Computed values

Within CHGNet 0.3.0 (machine-learned potential), monoclinic AuAg in Pm, #6 is found to have a cell volume (6 atoms) of 107.9 Å³ and a volume per atom of 17.98 Å³.

monoclinic HfZr6In5 in P2/m, #10 was studied in DFT-r2SCAN, where its volume of the conventional unit cell equals 265.4 Å³, its number of formula units Z equals 1 and its volume per atom equals 22.12 Å³.

Within DFT-PBEsol, trigonal Hf2TiN3 in P-3m1, #164 is found to have a cell volume V (Z = 1) of 64.46 Å³ and a volume per atom of 10.74 Å³.

Within r2SCAN+U, monoclinic HgNi15TiSi7O32 in Cm, #8 is found to have a unit cell volume of 1090 Å³, a number of atoms in the cell of 112 and a volume per atom of 9.730 Å³.

Within DFT-r2SCAN, antifluorite lithium telluride is found to have a cell volume V of 276.2 Å³ and a number of formula units Z of 4.

Within PET-OMAD-S (machine-learned potential), orthorhombic Nb12TaMo3 in Amm2, #38 is found to have a unit cell volume of 545.9 Å³, a number of atoms in the cell of 32 and a volume per atom of 17.06 Å³.

CaMgGa4 in P6/mmm was studied in PET-OMAD-S (machine-learned potential), where its volume of the conventional unit cell equals 116.0 Å³ and its number of atoms in the cell equals 6.

BaCd2Sb2 in P-3m1 was studied in CHGNet 0.3.0 (machine-learned potential), where its volume of the conventional unit cell equals 168.5 Å³, its number of formula units Z equals 1 and its volume per atom equals 33.71 Å³.